Calculated properties

At the r²SCAN+D3(BJ) level, a 2D sheet of MoS3SeW (Pmc21, #26) (3-layer stack) shows a cleavage energy E_cl of 0.50 J/m².